Simulation summary

Magnéli phase V6O11 / r2SCAN / unit cell volume (Z = 2) 338.6 Å³
ZrWMo2N4 [P-3m1] / PET-OMat-S (machine-learned potential) / unit cell volume 84.90 Å³ / number of atoms in the cell 8
BaMgPdCd [Cm] / PBEsol / conventional cell volume 218.3 Å³ / number of formula units Z 2
orthorhombic CH2ClI [No. 33] / HSE06+D3(BJ) / cell volume (Z = 8) 779.0 Å³
hexagonal Sc3Pd2Al3Ga [No. 174] / PBEsol / volume of the unit cell (Z = 1) 156.6 Å³ / volume per atom 17.39 Å³
monoclinic Na3BiSb2Te6 [No. 12] / r2SCAN / cell volume V 772.7 Å³ / number of formula units Z 2 / volume per atom 32.20 Å³
LiBiTi2O6 [Pmm2] / HSE06 / unit cell volume 132.1 Å³ / number of formula units Z 1
tetragonal Ca5In4Al [No. 123] / HSE06 / unit cell volume 281.9 Å³ / number of formula units Z 1
cubic PbMoF6 [No. 225] / LDA / unit cell volume 656.9 Å³ / number of atoms in the cell 32
monoclinic PtPdGeSi [No. 11] / r2SCAN / volume of the conventional unit cell (Z = 2) 125.4 Å³
cubic AlB4O6N [No. 216] / r2SCAN / unit cell volume 361.0 Å³ / number of atoms in the cell 48 / volume per atom 7.520 Å³
cubic MnFe2Ge [No. 225] / vdW-DF-cx / conventional cell volume 179.5 Å³ / number of atoms in the cell 16
monoclinic Ta2NbC3 [No. 12] / SevenNet-l3i5 (machine-learned potential) / cell volume (24 atoms) 271.6 Å³ / volume per atom 11.32 Å³
monoclinic SbAs3S6 [No. 7] / r2SCAN+rVV10 / unit cell volume (Z = 2) 512.8 Å³
monoclinic Hf2TiNi2Pd2As4 [No. 6] / r2SCAN / cell volume 181.6 Å³ / number of formula units Z 1
monoclinic RuPtNi2Ge4 [No. 6] / LAK / volume of the conventional unit cell 119.4 Å³ / number of atoms in the cell 8 / volume per atom 14.93 Å³
monoclinic ZnPbHg4S2Se4 [No. 8] / PET-OMat-S (machine-learned potential) / unit cell volume 707.5 Å³ / number of atoms in the cell 24 / volume per atom 29.48 Å³
triclinic ZnIn3PTe2Se2 [No. 1] / BEEF-vdW / volume of the conventional unit cell 280.5 Å³ / number of formula units Z 1 / volume per atom 31.17 Å³
C2N2 [Pbca] / LDA / unit-cell volume (Z = 4) 232.5 Å³
tetragonal ordered Cd0.2Zn0.8Se [No. 119] / HSE06 / unit cell volume 484.2 Å³ / number of atoms in the cell 20
hexagonal Mg6PdPt [No. 187] / r2SCAN / unit cell volume (Z = 1) 153.3 Å³
monoclinic Hg4Se3Te [No. 8] / LDA (remark: doubtful) / volume of the conventional unit cell 471.8 Å³ / number of formula units Z 2 / volume per atom 29.48 Å³
monoclinic Cu3In2AlO6 [No. 12] / PBEsol / unit cell volume 298.3 Å³ / number of atoms in the cell 24
tetragonal Pb2CuCdO4 [No. 123] / MACE-MPA-0 (machine-learned potential) / volume of the conventional unit cell (Z = 1) 136.2 Å³